First-principles data

Sc$_{2}$CuGa$_{3}$ (P3m1) by DFT-r2SCAN → unit-cell volume 103.1 Å³, number of formula units Z 1, volume per atom 17.18 Å³